DFT results

Formula & Space group & Method & Result \\
\hline
Sr$_8$Rh$_3$TaO$_{16}$ & I$\bar{4}$, #82 & r²SCAN & cell volume 778.4 Å³; number of atoms in the cell 56 \\
Hf$_2$RuPdP$_2$ & P$\bar{4}$m2, #115 & MS1 & unit cell volume (6 atoms) 104.8 Å³ \\
YbBeSi & P6$_3$/mmc, #194 & r²SCAN & unit cell volume (Z = 2) 105.4 Å³ \\
Sc$_{10}$CuAu & I4/mmm, #139 & GGA-PBEsol & volume of the unit cell 524.3 Å³; number of atoms in the cell 24; volume per atom 21.85 Å³ \\
Ba2CdSb2 & Cmc21 & r²SCAN & unit-cell volume (20 atoms) 770.6 Å³ \\
PbRuO$_3$Se & Amm2, #38 & GGA-PBEsol & unit cell volume (Z = 2) 187.1 Å³ \\
GeSiO$_4$ & Cmmm, #65 & DFT-LDA & conventional cell volume 100.9 Å³; number of formula units Z 2 \\
TaPt3 & P21/m & DFT-LDA & volume of the conventional unit cell (16 atoms) 241.4 Å³; volume per atom 15.09 Å³ \\
Mg$_6$ZnSn & P4/mmm, #123 & r²SCAN & cell volume V (Z = 1) 168.2 Å³ \\
HfZr3Se4H8 & R3m & GGA-PBEsol & unit cell volume (hexagonal axes) 569.0 Å³; number of atoms in the cell 48 \\
θ-Ni$_2$Si & P6$_3$/mmc, #194 & r²SCAN & unit cell volume (Z = 2) 63.88 Å³ \\
Ga$_6$Sn & P4/nbm, #125 & r²SCAN & cell volume (14 atoms) 274.2 Å³ \\